Calculated properties

Crystal & Space group & System & expt. & Functional & Remark & Result \\
\hline
SnGeSiO6 & #149 & - & - & r²SCAN & - & nearest neighbours (Si–O) 1.78 Å; nearest neighbours (Ge–O) 1.87 Å; nearest neighbours (Sn–O) 2.09 Å \\
Ba2SCl2 & #164 & - & - & rVV10 & - & bulk modulus 37 GPa \\
CaB2C2 & I4/mcm & - & - & r²SCAN & - & mean Bader basin volume (Ca) 12.0 Å³; mean Bader basin volume (B) 3.3 Å³; mean Bader basin volume (C) 17.1 Å³ \\
SrCaMgSi2O7 & #4 & - & - & r²SCAN & - & strongest infrared line 1005 cm-1; strongest infrared line's intensity 1109 km/mol; total infrared intensity 6961 km/mol; highest polar longitudinal frequency 1086 cm-1 \\
SrZrWO6 & P-31c & - & - & r²SCAN & - & rms displacement at 298 K (O, c) 0.100 Å; rms displacement at 298 K (O, perpendicular to c) 0.104 Å \\
SrMg2Zn3 & Cmcm & - & - & r²SCAN & - & formation energy -0.16 eV per atom \\
Rb2KYCl6 & P21/c & - & - & r2SCAN+rVV10 & - & field gradient Vzz (Rb) -1.77 ×10²¹ V/m²; field gradient's asymmetry (Rb) 0.43; quadrupole coupling size (Rb) 5.72 MHz; highest NQR line (Rb) 2.95 MHz; field gradient Vzz (K) 0.52 ×10²¹ V/m²; field gradient's asymmetry (K) 0.47 \\
MgCdS2 & P1 & - & - & r²SCAN & - & energy above hull 84 meV/atom; cohesive energy 3.33 eV/atom; density 3.60 g/cm³ \\
roquesite (CuInS2) & - & - & thermal conductivity 0.037 W/(cm K) (chalcopyrite) & PET-OMat-S+D3(BJ) (machine-learned potential) & - & mean lattice thermal conductivity at 300 K 8.470 W/(m K); lattice thermal conductivity across the c axis at 300 K 8.258 W/(m K); lattice thermal conductivity along the c axis at 300 K 8.893 W/(m K); mean lattice thermal conductivity at 300 K with a single isotope of each element 8.511 W/(m K) \\
ZrNbAlC & #164 & - & - & GGA-PBEsol & - & lowest optical phonon at the zone centre (negative if imaginary) 75.69 cm⁻¹; resistivity from phonons at 300 K (in the basal plane) 29.48 μΩ cm; resistivity from phonons at 300 K (along c) 51.80 μΩ cm; electron-phonon coupling constant λ 0.236; electrons' mean free path at 300 K 8.660 nm \\
TiMnRh2 & #123 & - & - & r2SCAN with spin–orbit coupling & - & orbital moments (spins along c, Ti) -0.010 μB \\
CdI2-type CoBr2 & - & - & - & r2SCAN+U+rVV10 and HSE06 & - & strongest infrared line 173 cm-1; strongest infrared line's intensity 257 km/mol; total infrared intensity 296 km/mol; highest polar longitudinal frequency 224 cm-1 \\
CaBi2B4O10 & P-1 & - & - & r²SCAN & - & gap slope with pressure -23.4 meV/GPa; computed gap slope with log volume 1.43 eV; computed least direct gap slope with log volume 0.73 eV; hydrostatic bulk modulus 61.2 GPa \\
La3TiAlS7 & #173 & - & - & r²SCAN & - & lattice constant a 10.11 Å; lattice constant c 6.295 Å \\
Sr2ZnP2 & #72 & - & - & r2SCAN+rVV10 shifted to the HSE06 gap & - & computed onset above band gap 0.42 eV; onset of direct absorption at 10 per μm 2.62 eV; direct absorption at 589 nm 3.2 per μm; efficiency of an ideal solar cell 0.5 μm thick by direct absorption 18.9 % \\
Ba2Zn2O2TeSe & #156 & - & - & r2SCAN with spin–orbit coupling & - & undoped Seebeck coefficient (600 K) -266 μV/K; undoped Seebeck coefficient (900 K) -235 μV/K \\
LaScZrIr2 & #119 & - & - & r²SCAN & - & formation energy -0.85 eV per atom \\
Fe2In3GaO9 & Cmcm & - & - & r2SCAN+U+rVV10 & - & density 6.38 g/cm³; energy above competing phases 10 meV/atom \\
Sr2Rh3AgBi4 & P-4m2 & - & - & r2SCAN+rVV10 & - & width of hyperbolic range 0.00 eV; mean interband ε2 from 800 to 2500 nm 30 \\
Y6Fe2Ga(100) & #71 & - & - & r²SCAN & - & surface energy 1.09 J/m² \\
HfCoIr & #74 & - & - & r2SCAN with spin–orbit coupling & - & orbital moments (spins along b, Co) 0.113 μB; orbital moments (spins along c, Co) 0.111 μB \\
PuRh2Si2 & I4/mmm & - & - & r²SCAN & - & mean Bader charge (Pu) 1.46 e; mean Bader charge (Rh) -0.96 e; mean Bader charge (Si) 0.23 e \\
TaNi14Ga & P4/mmm & - & - & r²SCAN & - & density of states within about 0.4 eV of the Fermi level 0.956 states/eV per atom; spin polarisation near the Fermi level -65.60 %; largest spin moment on one atom 0.982 μB \\
Pb3Ga10GeO20 & C2/m & - & - & r²SCAN & - & electronic permittivity 3.92; ionic permittivity 16.9; refractive index 1.98; birefringence 0.031; reflectance below the gap 0.108; electronic polarisability 52.1 Å³ per formula unit \\
delta-Ni2Si & - & - & bulk modulus 147 GPa (orthorhombic Pbnm, x-ray diffraction) & HSE06+D3 & - & bulk modulus 232 GPa \\
Ag2HgSnSe2S2 & #5 & - & - & r2SCAN+rVV10 & - & volume 25.7 Å³ per atom \\
SrTeO4 & #13 & - & - & DD-r2SCANH & - & computed band gap 5.03 eV \\
BaSrZn2O2Se2 & #156 & vacancy on the Sr sublattice & - & r2SCAN with HSE06 band edges & further charges may be stable & unpaired electrons (charge +4) 0.00; unpaired electrons (charge -1) 1; unpaired electrons (charge -2) 0.00 \\
K4AuO4 & I4/m & - & - & r²SCAN & - & electrons per atom (filled shells, K 3p) 5.9; band centre from the valence band top (filled shells, K 3p) -12.79 eV; electrons per atom (filled shells, Au 5d) 8.5; band centre from the valence band top (filled shells, Au 5d) -4.89 eV; electrons per atom (filled shells, O 2p) 5.1; band centre from the valence band top (filled shells, O 2p) -1.59 eV \\
trirutile-type Bi2MgO6 & - & T = 300 K & - & r²SCAN & - & frequency below which heat is carried (50%) 59 cm-1; frequency below which heat is carried (90%) 147 cm-1 \\
TaNb12Al3 & Pmmm & - & - & r²SCAN & - & permittivity at 633 nm (ε1) -5.9; permittivity at 633 nm (ε2) 28 \\
FeCoAl12 & #38 & - & - & r²SCAN & without LO-TO splitting & highest zone-center phonon 463 cm⁻¹ \\